{"compound": "CaSc2Ru", "space_group": "P4/mmm", "method": "r2SCAN meta-GGA", "elastic modulus c11 [GPa]": 154, "elastic modulus c12 [GPa]": 16.2, "elastic modulus c13 [GPa]": 30.8, "elastic modulus c33 [GPa]": 76.8, "elastic modulus c44 [GPa]": 23.4, "elastic modulus c66 [GPa]": 18.6}
{"compound": "CeRu2P2 (0 0 1) surface", "space_group": "I4/mmm", "system": "a half-occupied layer of Ce termination above P", "method": "r2SCAN meta-GGA", "isotropic surface stress f (tensile positive) [N/m]": 1.4}
{"compound": "CaZnAsF", "space_group": "P4/nmm", "method": "GGA-PBEsol", "remark": "doubtful", "hole effective mass (harmonic mean over directions) [mₑ]": 0.343, "Hill-averaged Poisson ratio": 0.281, "aggregate shear-wave velocity VS [km/s]": 2.616, "Debye temperature from elastic wave velocities [K]": 337.6}
{"compound": "Ta2AlC(0001) on top of MnTe(10-12), lattice match 2", "method": "r2SCAN+rVV10", "closest atomic contact across the interface [Å]": 2.74, "potential step due to the interface dipole [eV]": 1.26}
{"compound": "Ba2SrCl6", "space_group": "P-62m", "system": "+1.5% shear strain between [1-100] and [0001]", "method": "GGA-PBEsol", "lowest q = 0 optical phonon frequency ν_opt (minus sign if imaginary) [1/cm]": 54.99, "orientationally averaged electronic relative permittivity εr,∞": 3.432, "isotropically averaged refractive index n(λ → ∞)": 1.853}
{"compound": "ThOsH6", "space_group": "R-3m", "method": "DFT-LDA", "volume [Å3/atom]": 8.2}
{"compound": "ZrFeSi", "space_group": "Pnma", "system": "(100) surface, ending in Zr over Fe", "method": "r2SCAN meta-GGA", "surface energy per unit area [J/m^2]": 2.94}
{"compound": "ruthenium monoboride (1 0 5) surface", "space_group": "I4_1md", "method": "r2SCAN meta-GGA", "surface energy per unit area [J/m^2]": 2.71}
{"compound": "MoSi2(001) on top of MnSb(10-10), lattice match 2", "method": "r2SCAN+rVV10", "separation work [J/m^2]": 1.56, "closest atomic contact across the interface [Å]": 2.38, "contact potential difference [eV]": -0.0818}
{"compound": "TaV3C4", "space_group": "Pm-3m", "method": "PET-OMAD-S (machine-learned potential)", "lowest q = 0 optical phonon frequency ν_opt (minus sign if imaginary) [1/cm]": 154.2}
{"compound": "RuIr11", "space_group": "Cmmm", "method": "r2SCAN meta-GGA", "G-modulus [GPa]": 240, "elastic modulus [GPa]": 594}
{"compound": "CdZnTe2", "space_group": "I-42d", "system": "conduction-band electrons", "method": "r2SCAN + SOC", "thermopower at room temperature for a doping level of 1e+18 cm⁻³ [μV K⁻¹]": -206, "thermopower at room temperature for a doping level of 1e+19 cm⁻³ [μV K⁻¹]": -68}